r2SCAN shifted to the HSE06 gap + SOC predicts that Bi2In2Cs2O (C2/m, monoclinic) has a refractive index at 589 nm (along b) of 3.41, a refractive index at 589 nm (perpendicular to the bc plane) of 2.89 and a refractive index at 589 nm (along c) of 3.23.
r2SCAN shifted to the HSE06 gap gives NaBi(CO3)2 (C2/c) a refractive index at 589 nm (at 25° from c) of 1.71, a refractive index at 589 nm (along b) of 1.91 and a refractive index at 589 nm (at 43° from a) of 1.96.
r2SCAN+U shifted to the HSE06 gap gives Cr2PrLaO8 (I-4m2, tetragonal) a refractive index at 589 nm (across c) of 2.05 and a refractive index at 589 nm (along c) of 2.18.
r2SCAN+rVV10 shifted to the HSE06 gap predicts that YTlGeS4 (P2_1/m, monoclinic) has a refractive index at 589 nm (along b) of 2.55, a refractive index at 589 nm (at 34° from a) of 2.56 and a refractive index at 589 nm (at 16° from c) of 2.66.
r2SCAN+rVV10 shifted to the HSE06 gap predicts that InYbBr3 (Cmcm, orthorhombic) has a refractive index at 589 nm (along a) of 2.25, a refractive index at 589 nm (along b) of 2.21 and a refractive index at 589 nm (along c) of 2.18.
r2SCAN+U shifted to the HSE06 gap gives Ni4CaCs5F15 (P6_3/mmc, hexagonal) a refractive index at 589 nm (across c) of 1.55 and a refractive index at 589 nm (along c) of 1.56.
r2SCAN shifted to the HSE06 gap gives Bi3O4Br (Pnna, orthorhombic) a refractive index at 589 nm (along a) of 2.37, a refractive index at 589 nm (along b) of 2.33 and a refractive index at 589 nm (along c) of 2.35.
r2SCAN shifted to the HSE06 gap gives gamma-LiIO3 a refractive index at 589 nm (along a) of 1.96, a refractive index at 589 nm (along b) of 1.96 and a refractive index at 589 nm (along c) of 1.75. In experiments on LiIO3 (P63), the refractive index is 1.898 (single crystal, at 532 nm, in the basal plane). In experiments on LiIO3 (α, P63), the refractive index is 1.74 (at 632.8 nm, along c).